Calculated properties

- tetragonal InAlSb₂ (indium aluminum antimonide) (P-4m2, tetragonal): LDA volume of the conventional unit cell (4 atoms) 122.7 Å³, volume per atom 30.66 Å³
- L10 VPt: MACE-MPA-0 (machine-learned potential) unit-cell volume (Z = 1) 28.50 Å³, volume per atom 14.25 Å³